Calculated properties

formula	space group	theory	result
C14H15NO2	Aea2, No. 41	r2SCAN+rVV10	number of electrons in occupied 2p states per C atom 2.8; mean energy of the filled carbon 2p states measured from the valence band edge -5.79 eV; number of electrons in occupied 1s states per H atom 0.7; mean energy of the filled hydrogen 1s states measured from the valence band edge -6.55 eV; number of electrons in occupied 2p states per O atom 4.2; mean energy of the filled oxygen 2p states measured from the valence band edge -5.39 eV
LaAuSi2	Cmcm	r²SCAN	number of electrons in occupied 5d states per La atom 2.3; occupied La 5d band centre relative to EF -2.79 eV; number of electrons in occupied 4f states per La atom 0.2; occupied La 4f band centre relative to EF -1.94 eV; number of electrons in occupied 5d states per Au atom 9.6; occupied Au 5d band centre relative to EF -5.66 eV
Al4 Au3 Pu2 Si2	Cmmm, No. 65	r²SCAN	number of electrons in occupied 6d states per Pu atom 2.5; occupied Pu 6d band centre relative to EF -3.08 eV; number of electrons in occupied 5f states per Pu atom 5.4; occupied Pu 5f band centre relative to EF -1.12 eV; number of electrons in occupied 5d states per Au atom 9.5; occupied Au 5d band centre relative to EF -6.04 eV
Ga3 Rh4 Si1	I4/mmm, No. 139	r²SCAN	number of electrons in occupied 3p states per Si atom 2.5; occupied Si 3p band centre relative to EF -5.34 eV
Cr1 Cu1 Sr1 Te3	P21/m, No. 11	r2SCAN+rVV10	number of electrons in occupied 3d states per Cu atom 9.8; mean energy of the filled copper 3d states measured from the valence band edge -2.76 eV; number of electrons in occupied 3d states per Cr atom 4.8; mean energy of the filled chromium 3d states measured from the valence band edge -2.84 eV; number of electrons in occupied 5s states per Te atom 1.8; mean energy of the filled tellurium 5s states measured from the valence band edge -11.69 eV
Mg1 Mo1 Ru2	P4/mmm, No. 123	r²SCAN	number of electrons in occupied 4d states per Mo atom 5.0; occupied Mo 4d band centre relative to EF -3.73 eV; number of electrons in occupied 4d states per Ru atom 7.5; occupied Ru 4d band centre relative to EF -2.81 eV
Ce1 O1 S1	P4/nmm, No. 129	r²SCAN	number of electrons in occupied 5d states per Ce atom 1.6; mean energy of the filled cerium 5d states measured from the valence band edge -3.86 eV; number of electrons in occupied 4f states per Ce atom 0.9; mean energy of the filled cerium 4f states measured from the valence band edge -1.99 eV; number of electrons in occupied 2p states per O atom 4.6; mean energy of the filled oxygen 2p states measured from the valence band edge -3.83 eV
Ag2 Cs2 Te4 V1	C222, No. 21	r2SCAN+rVV10	number of electrons in occupied 5s states per Te atom 1.8; occupied Te 5s band centre relative to EF -11.20 eV; number of electrons in occupied 5p states per Te atom 4.8; occupied Te 5p band centre relative to EF -2.49 eV
Ag1 Cl8 K2 Sn1	P-1, No. 2	r2SCAN+rVV10	number of electrons in occupied 5p states per Sn atom 1.8; number of electrons in occupied 3p states per Cl atom 5.5; mean energy of the filled chlorine 3p states measured from the valence band edge -2.05 eV
Al1 Sc1 V1	Imma, No. 74	r²SCAN	number of electrons in occupied 3d states per Sc atom 1.8; occupied Sc 3d band centre relative to EF -1.36 eV; number of electrons in occupied 3d states per V atom 4.0; occupied V 3d band centre relative to EF -1.19 eV; number of electrons in occupied 3p states per Al atom 2.7; occupied Al 3p band centre relative to EF -2.45 eV
Co1 Cu1 Ti1	Cmcm, No. 63	r²SCAN	number of electrons in occupied 3d states per Ti atom 2.9; occupied Ti 3d band centre relative to EF -2.04 eV; number of electrons in occupied 3d states per Co atom 8.0; occupied Co 3d band centre relative to EF -1.71 eV; number of electrons in occupied 3d states per Cu atom 9.7; occupied Cu 3d band centre relative to EF -3.47 eV
Hf1 Nb3 Zn8	P3m1, No. 156	r²SCAN	number of electrons in occupied 5d states per Hf atom 3.6; occupied Hf 5d band centre relative to EF -1.88 eV; number of electrons in occupied 4d states per Nb atom 4.8; occupied Nb 4d band centre relative to EF -1.52 eV; number of electrons in occupied 3d states per Zn atom 9.9; occupied Zn 3d band centre relative to EF -7.39 eV
Rh2 S1 Y6	P21/c, No. 14	r²SCAN	number of electrons in occupied 4d states per Y atom 2.0; occupied Y 4d band centre relative to EF -1.72 eV; number of electrons in occupied 4d states per Rh atom 8.4; occupied Rh 4d band centre relative to EF -2.48 eV; number of electrons in occupied 3p states per S atom 4.6; occupied S 3p band centre relative to EF -5.13 eV
Sc2AlN	P63/mmc	r²SCAN	number of electrons in occupied 3d states per Sc atom 1.7; occupied Sc 3d band centre relative to EF -2.32 eV; number of electrons in occupied 3p states per Al atom 2.4; occupied Al 3p band centre relative to EF -2.02 eV; number of electrons in occupied 2p states per N atom 4.2; occupied N 2p band centre relative to EF -4.04 eV
Ca3 Rh1 Sn1	Fmmm, No. 69	r²SCAN	number of electrons in occupied 4d states per Rh atom 9.0; occupied Rh 4d band centre relative to EF -1.72 eV; number of electrons in occupied 5s states per Sn atom 1.6; occupied Sn 5s band centre relative to EF -7.19 eV; number of electrons in occupied 5p states per Sn atom 3.9; occupied Sn 5p band centre relative to EF -1.86 eV
Ga1 I4 In2 Li1	P2/m, No. 10	r2SCAN+rVV10	number of electrons in occupied 5s states per In atom 1.9; mean energy of the filled indium 5s states measured from the valence band edge -3.81 eV; number of electrons in occupied 5p states per In atom 1.0; number of electrons in occupied 4s states per Ga atom 1.9; mean energy of the filled gallium 4s states measured from the valence band edge -4.36 eV; number of electrons in occupied 4p states per Ga atom 1.2
Zr2Fe3Ru	P63/mmc	r²SCAN	number of electrons in occupied 4d states per Zr atom 3.1; occupied Zr 4d band centre relative to EF -2.41 eV; number of electrons in occupied 3d states per Fe atom 6.7; occupied Fe 3d band centre relative to EF -2.78 eV; number of electrons in occupied 4d states per Ru atom 7.4; occupied Ru 4d band centre relative to EF -2.86 eV
Ge1 Sc1 Se3 Tl1	P21/m, No. 11	r2SCAN+rVV10	number of electrons in occupied 6s states per Tl atom 1.9; mean energy of the filled thallium 6s states measured from the valence band edge -5.10 eV; number of electrons in occupied 6p states per Tl atom 0.9; number of electrons in occupied 3d states per Sc atom 1.6; number of electrons in occupied 4s states per Ge atom 1.6; mean energy of the filled germanium 4s states measured from the valence band edge -7.74 eV
In1 Si2 Sr2	P4/mbm, No. 127	r²SCAN	number of electrons in occupied 5s states per In atom 1.3; occupied In 5s band centre relative to EF -5.29 eV; number of electrons in occupied 5p states per In atom 2.4; occupied In 5p band centre relative to EF -2.12 eV; number of electrons in occupied 3p states per Si atom 3.4; occupied Si 3p band centre relative to EF -2.10 eV
O4 Rb1 Sb1 Ti1	P21/m, No. 11	r²SCAN	number of electrons in occupied 4p states per Rb atom 6.0; mean energy of the filled rubidium 4p states measured from the valence band edge -9.51 eV; number of electrons in occupied 3d states per Ti atom 2.1; mean energy of the filled titanium 3d states measured from the valence band edge -2.98 eV; number of electrons in occupied 5s states per Sb atom 1.4; mean energy of the filled antimony 5s states measured from the valence band edge -5.77 eV
Ag1 Ge4 La2 Pd3	P-4m2, No. 115	r²SCAN	number of electrons in occupied 5d states per La atom 2.1; occupied La 5d band centre relative to EF -2.40 eV; number of electrons in occupied 4f states per La atom 0.2; occupied La 4f band centre relative to EF -1.81 eV; number of electrons in occupied 4d states per Pd atom 9.2; occupied Pd 4d band centre relative to EF -3.58 eV
Be2 Cs1 H2 P1	Cmcm, No. 63	r²SCAN	number of electrons in occupied 5p states per Cs atom 5.9; mean energy of the filled cesium 5p states measured from the valence band edge -8.57 eV; number of electrons in occupied 3p states per P atom 4.0; mean energy of the filled phosphorus 3p states measured from the valence band edge -1.30 eV; number of electrons in occupied 1s states per H atom 1.1; mean energy of the filled hydrogen 1s states measured from the valence band edge -4.49 eV
Ba1 K1 Mn1 O4	Pnma, No. 62	r2SCAN+U	number of electrons in occupied 2p states per O atom 5.0; mean energy of the filled oxygen 2p states measured from the valence band edge -2.96 eV
KMnInCl4	P21/m	r2SCAN+U+rVV10	number of electrons in occupied 3p states per K atom 6.0; mean energy of the filled potassium 3p states measured from the valence band edge -12.48 eV; number of electrons in occupied 3d states per Mn atom 5.2; mean energy of the filled manganese 3d states measured from the valence band edge -2.97 eV; number of electrons in occupied 5s states per In atom 1.9; mean energy of the filled indium 5s states measured from the valence band edge -1.81 eV